Within r²SCAN, Ti$_{2}$Ru$_{4}$SnSi (space group P4/mmm, tetragonal) is found to have a conventional cell volume of 114.1 Å³ and a number of formula units Z of 1. Within r²SCAN, Ti3As4Se2S4 (space group P-3m1) is found to have a conventional cell volume of 291.7 Å³ and a number of formula units Z of 1. ScIn$_{3}$N$_{4}$ (space group Cm, monoclinic) was studied in LDA, where its conventional cell volume equals 236.5 Å³, its number of formula units Z equals 2 and its volume per atom equals 14.78 Å³. Ga$_{3}$AsBi$_{2}$ (space group I$\bar{4}$m2, tetragonal) was studied in PET-OMat-S (machine-learned potential), where its conventional cell volume (Z = 2) equals 363.1 Å³ and its volume per atom equals 30.25 Å³.